First-principles data

When Rh5Ca4P5 (space group Cmcm) is calculated with r²SCAN+rVV10, with independent particles, the film's extinction coefficient k at 365 nm is 1.97 and the film's refractive index n at 365 nm is 1.73. When Ho2Ni5B4 (space group C2/m) is calculated with r²SCAN, with independent particles, the film's extinction coefficient k at 365 nm is 2.33 and the film's refractive index n at 365 nm is 2.26.